## rock-salt CdS [Fm-3m], -0.5% biaxial strain in the (110) plane
DFT-PBEsol results
lowest zone-center optical phonon frequency (negative if imaginary): 142.0 1/cm

## VTa2Si2Ge [Cmmm, no. 65]
DFT-r2SCAN results
lowest zone-center optical phonon frequency (negative if imaginary): -97.23 1/cm

## SrCuGe3 [I4mm], on the lattice of SrPtGe3
DFT-PBEsol results
lowest zone-center optical phonon frequency (negative if imaginary): 90.84 1/cm

## Ga3InP2As2 [R3m, no. 160], +2.25% shear strain between [0001] and [1-100]
DFT-r2SCAN results
lowest zone-center optical phonon frequency (negative if imaginary): 43.81 1/cm

## GaHf2N [P63/mmc, no. 194]
DFT-HSE06 results
lowest zone-center optical phonon frequency (negative if imaginary): 58.68 1/cm

## Ga2S2Te [I41md, no. 109], +1.5% biaxial strain in the (110) plane
DFT-r2SCAN results
lowest zone-center optical phonon frequency (negative if imaginary): 50.98 1/cm
average high-frequency dielectric constant: 5.730
static refractive index n(0) averaged over directions: 2.394

## Bi2In2Se5 [P-3m1, no. 164], -3% biaxial strain in the (0001) plane
BEEF-vdW results
lowest zone-center optical phonon frequency (negative if imaginary): -63.79 1/cm

## Zn7Ta [Fm-3m, no. 225]
PET-OMat-S (machine-learned potential) results
lowest zone-center optical phonon frequency (negative if imaginary): -59.84 1/cm

## Rh7Ti [Fm-3m, no. 225], +1% biaxial strain in the (001) plane
DFT-PBEsol results
lowest zone-center optical phonon frequency (negative if imaginary): 117.8 1/cm

## KRb2TlCl6 [R-3]
HISS results
lowest zone-center optical phonon frequency (negative if imaginary): 40.85 1/cm

## Zn2SiO4 [Imma, no. 74]
SevenNet-l3i5+D3(BJ) (machine-learned potential) results
lowest zone-center optical phonon frequency (negative if imaginary): 93.78 1/cm

## AuSr2P [R-3m, no. 166]
WC results
remark: doubtful: it relaxed to a cell whose proportions differ from the given one's by over 8%
lowest zone-center optical phonon frequency (negative if imaginary): 76.96 1/cm

## FeRb2O4 [Cmcm, no. 63]
PET-OMat-S (machine-learned potential) results
lowest zone-center optical phonon frequency (negative if imaginary): -155.1 1/cm

## Ga3CuNi2 [P-3m1, no. 164], on the lattice of Ni2CuAl3
PET-OMat-S (machine-learned potential) results
lowest zone-center optical phonon frequency (negative if imaginary): 91.42 1/cm

## PdNa2S2 [Immm, no. 71]
PET-OMat-S+D3(BJ) (machine-learned potential) results
lowest zone-center optical phonon frequency (negative if imaginary): 99.90 1/cm

## SrBa2NP [P4/mmm, no. 123]
DFT-r2SCAN results
lowest zone-center optical phonon frequency (negative if imaginary): -93.86 1/cm

## B3N2Sb [P-4m2, no. 115]
DFT-r2SCAN results
lowest zone-center optical phonon frequency (negative if imaginary): -178.9 1/cm

## LuYCsF7 [Amm2, no. 38]
DFT-r2SCAN results
lowest zone-center optical phonon frequency (negative if imaginary): 51.19 1/cm
average high-frequency dielectric constant: 2.224
static refractive index n(0) averaged over directions: 1.491

## Au2Mn [I4/mmm, no. 139], on the lattice of TiAu2
DFT-r2SCAN results
lowest zone-center optical phonon frequency (negative if imaginary): 100.2 1/cm

## LaCa3Te4 [Cmmm, no. 65]
PET-OMAD-S (machine-learned potential) results
lowest zone-center optical phonon frequency (negative if imaginary): 48.21 1/cm

## ZnFeBaF6 [P312, no. 149]
DFT-r2SCAN results
remark: doubtful: the result may have an error that comes from the set-up or the analysis
lowest zone-center optical phonon frequency (negative if imaginary): -597.4 1/cm

## Ga2Cd2S5 [P-3m1, no. 164]
DFT (LDA) results
lowest zone-center optical phonon frequency (negative if imaginary): 39.23 1/cm

## AlInP2 [R3m, no. 160]
DFT-PBEsol results
lowest zone-center optical phonon frequency (negative if imaginary): 46.26 1/cm

## LaRhNi [Imma]
PET-OMat-S (machine-learned potential) results
lowest zone-center optical phonon frequency (negative if imaginary): 84.72 1/cm